Calculated properties

Task: estimate the r²SCAN+rVV10 result for Hg₂OS (space group P2₁/c).
Answer: volume of the conventional unit cell 1323 Å³ and number of atoms in the cell 64

Task: estimate the Vashishta (force field) result for β-cristobalite SiO₂ (space group Fd3̄m).
Answer: cell volume (24 atoms) 414.0 Å³ and volume per atom 17.25 Å³

Task: estimate the PET-OMat-S+D3(BJ) (machine-learned potential) result for In2TeSe (space group R3m).
Answer: volume of the conventional unit cell (hexagonal axes) 385.4 Å³ and number of atoms in the cell 12

Task: estimate the r2SCAN result for TiIr₂Zn (space group Fm3̄m).
Answer: cell volume 224.8 Å³ and number of formula units Z 4

Task: estimate the r²SCAN+rVV10 result for Zr(CO3)2 (space group P21/c).
Answer: cell volume (Z = 2) 219.4 Å³

Q: What does r²SCAN+SOC give for Ca₄Sn₂Te₇Se (space group Pm)?
A: The unit cell volume is 452.2 Å³ and the number of formula units Z is 1.

Task: estimate the PET-OMat-S (machine-learned potential) result for MnCoPt₂Ni₄ (space group Pmm2).
Answer: unit cell volume (Z = 1) 99.53 Å³

Task: estimate the MACE-MPA-0 (machine-learned potential) result for Sc₂O₂Se (space group P3̄m1).
Answer: volume of the unit cell 73.11 Å³ and number of atoms in the cell 5

Q: What does r2SCAN give for PtIn (space group C2/m)?
A: The unit-cell volume (20 atoms) is 377.0 Å³.

Task: estimate the PET-OMat-S (machine-learned potential) result for CoNi₃Si₄ (space group R3).
Answer: cell volume V (hexagonal axes) 270.0 Å³ and number of atoms in the cell 24

Q: What does r2SCAN give for NaCl-type BaPo?
A: The unit cell volume is 372.7 Å³ and the number of formula units Z is 4.

Task: estimate the r2SCAN result for Ba₂CuTaO₆ (space group Fm3̄m).
Answer: unit cell volume (40 atoms) 524.4 Å³ and volume per atom 13.11 Å³

Task: estimate the PET-OMAD-S (machine-learned potential) result for CuPt-ordered InGaAs₂.
Answer: unit cell volume (hexagonal axes) 306.1 Å³ and number of atoms in the cell 12

Task: estimate the r2SCAN result for ScGa (space group Pm3̄m).
Answer: unit cell volume 37.24 Å³, number of formula units Z 1 and volume per atom 18.62 Å³

Task: estimate the SevenNet-0 (machine-learned potential) result for Hg₃Mg₂Se₅ (space group R3m).
Answer: unit-cell volume (hexagonal axes) 878.0 Å³, number of formula units Z 3 and volume per atom 29.27 Å³

Q: What does PBE give for TiSiO₄ (space group Cmmm)?
A: The volume of the conventional unit cell (Z = 2) is 112.3 Å³.

Task: estimate the r2SCAN result for AlHf6N3 (space group P21/m).
Answer: volume of the unit cell (20 atoms) 308.8 Å³

Q: What does LDA give for VIrSi (space group F4̄3m)?
A: The unit cell volume (12 atoms) is 181.9 Å³.

Task: estimate the r2SCAN result for NiCu₃O₆ (space group Cmmm).
Answer: unit cell volume 194.9 Å³ and number of formula units Z 2

Q: What does PBE give for AuGaSe₂ (space group P3m1)?
A: The cell volume V (Z = 1) is 106.7 Å³.

Q: What does r2SCAN give for CdIn₂TiO₆ (space group R3)?
A: The unit cell volume (hexagonal axes, Z = 3) is 369.0 Å³.

Q: What does r2SCAN give for In3AsSb2 (space group I-4m2)?
A: The unit-cell volume is 391.8 Å³ and the number of formula units Z is 2.

Task: estimate the HISS result for AgSn2 (space group I4/mcm).
Answer: unit cell volume 283.8 Å³, number of formula units Z 4 and volume per atom 23.65 Å³

Task: estimate the r2SCAN result for WRu (space group C2/m).
Answer: unit cell volume 118.6 Å³ and number of atoms in the cell 8

Q: What does PBEsol give for Pb₃FeN₃ (space group P6₃/m)?
A: The cell volume (Z = 2) is 256.8 Å³.

Task: estimate the PBE result for La₄Bi₂O₃ (space group P6̄m2).
Answer: conventional cell volume 234.0 Å³ and number of atoms in the cell 9

Q: What does r2SCAN give for ZrMo₂Mn (space group F4̄3m)?
A: The unit cell volume (Z = 4) is 250.9 Å³.

Task: estimate the PBEsol result for La₃P₂ (space group R3̄m).
Answer: unit-cell volume (hexagonal axes, 15 atoms) 463.4 Å³ and volume per atom 30.89 Å³

Q: What does optB88-vdW give for IrCuGaAl (space group Cmme)?
A: The unit-cell volume is 220.9 Å³ and the number of atoms in the cell is 16.

Q: What does r2SCAN give for HfZn5 (space group Cmmm)?
A: The cell volume V (12 atoms) is 184.3 Å³ and the volume per atom is 15.36 Å³.

Q: What does PBEsol give for Mg₂Pb₃ (space group R3̄m)?
A: The volume of the unit cell (hexagonal axes) is 400.9 Å³ and the number of formula units Z is 3.

Task: estimate the PET-OMAD-S (machine-learned potential) result for MgCd₂ZnTe₄ (space group P4̄2m).
Answer: volume of the unit cell 258.9 Å³, number of formula units Z 1 and volume per atom 32.37 Å³